cubic Cd7ZnTe8 (F-43m), Na_{Cd} center by a hydrogen-like model (on r2SCAN+rVV10's band mass) (remark: a hydrogen-like estimate) -> defect's acceptor level, above the valence-band top 0.08 eV, defect's deepest level, from the nearer band edge 0.08 eV